Calculated properties

Within r²SCAN with HSE06 band edges, Cl on O's site in BeSeO3·H2O (P212121) (site 4a at 0.23 0.42 0.14, in the growth that favours it most) is found to have a formation energy with Fermi level in mid gap of 2.68 eV.
A strontium-on-gold antisite in tetragonal SrAu2O4 (#88) (at the chemical potentials of the host's decomposition phases) was studied in r²SCAN with HSE06 band edges (remark: further charges may be stable), where its formation energy with Fermi level in mid gap equals 1.82 eV.
Within r²SCAN with HSE06 band edges, a fluorine substitutional on oxygen in trigonal Mg4Sb2O9 (#165) (12g site at (0.03, 0.35, 0.91), under growth conditions most favorable to the defect) is found to have a formation energy with Fermi level in mid gap of 0.28 eV.
Within r²SCAN+rVV10 with HSE06 band edges, a native selenium interstitial in rhombohedral bismuth triselenide (in the growth regime where the defect forms most readily) is found to have a formation energy with Fermi level in mid gap of 1.41 eV.